crystal & space group & system & functional & formation energy [eV/atom] & observed \\
\hline
Sr4RuNbO8 & Cmmm & - & r²SCAN & -2.79 & - \\
SrMg3In & Pnma & - & r²SCAN & -0.19 & - \\
Sc2S3-type Lu$_{2}$Se$_{3}$ & - & - & r²SCAN+rVV10 & -2.10 & - \\
Ca$_{4}$Au$_{3}$Sb & I4/mmm, #139 & - & r²SCAN & -0.90 & - \\
YHf2Co2 & I4/mmm & - & r²SCAN & -0.14 & - \\
In$_{5}$SnSb$_{2}$AsTe & P1, #1 & - & r²SCAN & -0.26 & - \\
B1 VC & - & spin-unpolarized & r²SCAN & -0.53 & VC (NaCl type, Fm-3m): formation enthalpy -102 kJ/mol (298 K) \\
Cs$_{2}$CrO$_{4}$ & Pnma, #62 & - & HSEsol & -1.93 & formation enthalpy -1429 kJ/mol (orthorhombic) \\